NiAs-type nickel monotelluride in #194 / DFT (PBEsol) / elastic constant C13: 82.70 GPa / elastic constant C33: 177.0 GPa / elastic constant C44: 32.84 GPa / Poisson's ratio (Hill average): 0.352 / longitudinal speed of sound in a polycrystal: 4.427 km/s / transverse speed of sound in a polycrystal: 2.115 km/s
AlBPSb in P3m1 / DFT (PBEsol) / elastic constant C13: 33.20 GPa / elastic constant C33: 224.8 GPa / elastic constant C44: 41.58 GPa / Poisson's ratio (Hill average): 0.234 / Vickers hardness (empirical estimate): 8.854 GPa / longitudinal speed of sound in a polycrystal: 6.417 km/s
sudburyite (palladium monoantimonide) / r2SCAN meta-GGA / elastic constant C13: 82.79 GPa / elastic constant C33: 177.4 GPa / elastic constant C44: 44.62 GPa / Drude plasma energy (mean over directions): 6.845 eV / Drude plasma energy (in the basal plane): 6.866 eV / Drude plasma energy (along c): 6.804 eV
rhombohedral AlTiC₂ in #166 / DFT (PBEsol) / elastic constant C13: 164.2 GPa / elastic constant C33: 333.8 GPa / elastic constant C44: 86.89 GPa / Drude plasma energy (mean over directions): 5.687 eV / Drude plasma energy (in the basal plane): 6.202 eV / Drude plasma energy (along c): 4.483 eV
trigonal HgZn₂S₃ in #156 / DFT (PBEsol) / elastic constant C13: 48.61 GPa / elastic constant C33: 131.7 GPa / elastic constant C44: 23.14 GPa / Poisson's ratio (Hill average): 0.337 / longitudinal speed of sound in a polycrystal: 4.325 km/s / transverse speed of sound in a polycrystal: 2.144 km/s
tetragonal NbRu₂ in #139 / DFT (PBEsol) / elastic constant C13: 188.3 GPa / elastic constant C33: 402.9 GPa / elastic constant C44: 48.65 GPa / Drude plasma energy (mean over directions): 5.916 eV / Drude plasma energy (in the basal plane): 6.695 eV / Drude plasma energy (along c): 3.918 eV
tetragonal NiAgRu₂ in #123 / DFT (PBEsol) / elastic constant C13: 195.4 GPa / elastic constant C33: 285.8 GPa / elastic constant C44: 131.1 GPa / Drude plasma energy (mean over directions): 6.417 eV / Drude plasma energy (in the basal plane): 7.058 eV / Drude plasma energy (along c): 4.892 eV
tetragonal CsGeBrI₂ in #123 / rev-vdW-DF2 / elastic constant C13: 9.94 GPa / elastic constant C33: 47.20 GPa / elastic constant C44: 10.53 GPa / Poisson's ratio (Hill average): 0.255 / longitudinal speed of sound in a polycrystal: 2.935 km/s / transverse speed of sound in a polycrystal: 1.683 km/s
trigonal YScN₂ in #156 / DFT (PBEsol) / elastic constant C13: 97.13 GPa / elastic constant C33: 199.5 GPa / elastic constant C44: 104.4 GPa / Poisson's ratio (Hill average): 0.339 / longitudinal speed of sound in a polycrystal: 6.854 km/s / transverse speed of sound in a polycrystal: 3.381 km/s
AuPd2In in P-3m1, on the lattice of AuAg2In / DFT (PBEsol) / elastic constant C13: 63.03 GPa / elastic constant C33: 140.4 GPa / elastic constant C44: 23.31 GPa / Drude plasma energy (mean over directions): 5.588 eV / Drude plasma energy (in the basal plane): 5.787 eV / Drude plasma energy (along c): 5.169 eV
tetragonal ordered Ga₀.₅Al₀.₅Sb in #115, -1.2% biaxial strain in the (001) plane / DFT (PBEsol) / elastic constant C13: 41.21 GPa / elastic constant C33: 88.05 GPa / elastic constant C44: 38.16 GPa / energy relative to the unstrained cell: 2.451 meV/atom / mean in-plane stress, positive in tension: -1.011 GPa / Poisson's ratio (Hill average): 0.271
tetragonal KInSe₂ in #140 / DFT-LDA / elastic constant C13: 11.80 GPa / elastic constant C33: 84.51 GPa / elastic constant C44: 12.68 GPa / Poisson's ratio (Hill average): 0.256 / longitudinal speed of sound in a polycrystal: 3.204 km/s / transverse speed of sound in a polycrystal: 1.834 km/s